First-principles data

According to LDA, anatase-type ZrO2 in I41/amd has a volume of the unit cell (Z = 4) of 164.6 Å³.
According to PET-OMat-S (machine-learned potential), Ca3 S1 Si1 in P3m1 has a conventional cell volume of 145.7 Å³, a number of atoms in the cell of 5 and a volume per atom of 29.14 Å³.
At the PBEsol level, Ca1 Hg2 Mg2 in I4/mmm shows a cell volume V of 242.6 Å³ and a number of atoms in the cell of 10.
According to HSE06, O4 Os1 Y1 in P-1 has a volume of the conventional unit cell of 290.4 Å³ and a number of atoms in the cell of 24.
According to r2SCAN, Al1 H4 Na1 in Cmcm has a unit cell volume (24 atoms) of 248.4 Å³ and a volume per atom of 10.35 Å³.
According to r²SCAN+U+rVV10, Cl10 Mn3 Rb4 in I4/mmm has a unit cell volume (34 atoms) of 914.3 Å³.
At the PBE level, Ge3Si7 in Imm2 shows a unit-cell volume of 427.5 Å³, a number of formula units Z of 2 and a volume per atom of 21.38 Å³.
According to r2SCAN, Ag1 Pd5 in P4/mmm has a volume of the conventional unit cell of 91.62 Å³ and a number of formula units Z of 1.
At the r2SCAN level, O6 Sr2 Ti1 Zr1 in P4/mmm shows a unit cell volume of 131.3 Å³ and a number of formula units Z of 1.
At the r2SCAN level, B6 Th1 in Pm-3m shows a volume of the conventional unit cell (7 atoms) of 69.37 Å³.
At the r²SCAN+D3(BJ) level, Al1 In1 La4 O1 in I4mm shows a conventional cell volume of 410.6 Å³ and a number of atoms in the cell of 14.
At the r2SCAN level, La2Co in Pnma shows a unit cell volume (Z = 4) of 318.0 Å³.
At the LAK level, Fe1 In1 Ru1 Ta1 in F-43m shows a conventional cell volume (16 atoms) of 251.8 Å³.
According to LDA, P1 Ta1 in I41md has a cell volume (Z = 4) of 121.5 Å³.
At the r2SCAN level, Mo3 N2 Ti1 in Imm2 shows a cell volume V (12 atoms) of 143.1 Å³.
According to PBEsol, Hg5Zn2Te7 in R-3m has a cell volume V (hexagonal axes) of 1087 Å³ and a number of atoms in the cell of 42.